- tetragonal Ga2AgHf3 (P4/mmm): optB88-vdW density of states N(E) averaged over approximately EF ± 0.2 eV 0.740 states/eV per atom
- tetragonal Al4CoIr5(110) (P4/mmm), 8.4 Å film: HISS density of states N(E) averaged over approximately EF ± 0.2 eV 0.261 states/eV per atom, degree of spin polarisation around EF 12.75 %, maximum local spin moment 2.572 Bohr magnetons
- tetragonal AlTa4Ge (I422): HSE06 hybrid DFT density of states N(E) averaged over approximately EF ± 0.2 eV 0.445 states/eV per atom
- orthorhombic SnFe5 (Cmmm), on the lattice of Fe5Ge: DFT (PBEsol) (remark: doubtful: it relaxed to a cell whose proportions differ from the given one's by over 8%) density of states N(E) averaged over approximately EF ± 0.2 eV 0.869 states/eV per atom, degree of spin polarisation around EF 1.12 %, maximum local spin moment 2.189 Bohr magnetons
- hexagonal Al6ZrY2 (P6/mmm): MS0 density of states N(E) averaged over approximately EF ± 0.2 eV 0.304 states/eV per atom
- cubic FeRuZrSc (F-43m), -0.75% biaxial strain in the (001) plane: r2SCAN meta-GGA density of states N(E) averaged over approximately EF ± 0.2 eV 0.515 states/eV per atom, ⟨vF⟩ 5.420 10⁵ m/s, strain energy Es 1.958 meV/atom, mean biaxial stress (tension positive) -2.665 GPa
- tetragonal SnAg (I4/m): N12 density of states N(E) averaged over approximately EF ± 0.2 eV 0.374 states/eV per atom
- cubic Sc6Y2C (Fm-3m), on the lattice of Y2Sc6O: DFT-LDA density of states N(E) averaged over approximately EF ± 0.2 eV 1.620 states/eV per atom
- rhombohedral ordered Ge0.1Sn0.9 (R3m): DFT-LDA density of states N(E) averaged over approximately EF ± 0.2 eV 0.047 states/eV per atom
- tetragonal ZnPd2Fe(110) (P4/mmm), 7.8 Å film: HSE12s density of states N(E) averaged over approximately EF ± 0.2 eV 0.238 states/eV per atom, degree of spin polarisation around EF -38.01 %, maximum local spin moment 3.615 Bohr magnetons
- tetragonal NiPtRhW(100) (I-4m2), 5.7 Å film: HSE06 hybrid DFT density of states N(E) averaged over approximately EF ± 0.2 eV 0.614 states/eV per atom
- tetragonal PtPd2V (P4/mmm), -2.4% biaxial strain in the (100) plane, other dimensions held: HSE06 hybrid DFT density of states N(E) averaged over approximately EF ± 0.2 eV 0.361 states/eV per atom, degree of spin polarisation around EF 35.22 %, maximum local spin moment 1.615 Bohr magnetons, strain energy Es 24.95 meV/atom, mean biaxial stress (tension positive) -12.13 GPa
- tetragonal ordered Ta0.5Nb0.5Mn (P4/mmm): BEEF-vdW density of states N(E) averaged over approximately EF ± 0.2 eV 0.308 states/eV per atom, ⟨vF⟩ 4.668 10⁵ m/s, Voigt–Reuss–Hill shear modulus 106.9 GPa, aggregate Young's modulus Y (VRH) 277.5 GPa, C11 447.9 GPa, C12 122.1 GPa
- cubic BiInY6O2 (Fm-3m), +0.5% uniaxial strain along [110]: AM05 density of states N(E) averaged over approximately EF ± 0.2 eV 0.917 states/eV per atom
- tetragonal Au2RhY (I4/mmm): r2SCAN meta-GGA density of states N(E) averaged over approximately EF ± 0.2 eV 0.292 states/eV per atom, ⟨vF⟩ 5.215 10⁵ m/s, direction-averaged Drude plasma frequency 3.679 eV, unscreened plasma energy in the basal plane 3.346 eV, unscreened plasma frequency along c 4.268 eV, (ρλ)_avg over directions 22.22 10⁻¹⁶ Ω m²
- rhombohedral Ag2Si (R-3m), on the lattice of Li2Si: AM05 density of states N(E) averaged over approximately EF ± 0.2 eV 0.242 states/eV per atom